First-principles data

- CaSbO2At (Cmcm): DFT (r2SCAN) average Ca Bader charge 1.59 e, average Sb Bader charge 1.85 e, average O Bader charge -1.37 e, average At Bader charge -0.71 e
- Y$_4$PTe$_2$Se (P2/m, No. 10): r2SCAN+rVV10 shortest Y–P bond length 2.74 Å, shortest Y–Se bond length 2.87 Å, shortest Y–Te bond length 3.07 Å